Calculated properties

r²SCAN gives Al1 Ge1 Ti6 (P6̄m2) a density of states at the Fermi level of 0.61 per eV per atom.
r²SCAN predicts that C3 Cr2 P3 Ti4 (C2/c) has a density of states at the Fermi level of 0.42 per eV per atom.
r²SCAN gives Cu4 Ga2 La1 Y2 (C2/m) a density of states at the Fermi level of 0.73 per eV per atom.
r²SCAN gives Ru1 Sc3 Zn8 (R3m) a density of states at the Fermi level of 0.45 per eV per atom.
r²SCAN gives Ga3 La2 Ni1 Pt4 (P4̄m2) a density of states at the Fermi level of 0.51 per eV per atom.
r²SCAN gives LaYPtGa (Amm2) a density of states at the Fermi level of 0.63 per eV per atom.
r²SCAN gives Ti5Ga2Al (I4/mmm) a density of states at the Fermi level of 1.04 per eV per atom.
r²SCAN gives Ru5 Sc2 Si2 Ti1 (P4/mbm) a density of states at the Fermi level of 0.73 per eV per atom.
r²SCAN gives Ag2 Au1 Zn2 (C2/m) a density of states at the Fermi level of 0.24 per eV per atom.
r²SCAN predicts that Al1 Pd5 Pt2 (Pbam) has a density of states at the Fermi level of 1.10 per eV per atom.
r²SCAN gives Cu1 P3 W2 (C2/m) a density of states at the Fermi level of 0.34 per eV per atom.
r²SCAN gives Ag5 Cu1 Y6 (Immm) a density of states at the Fermi level of 0.56 per eV per atom.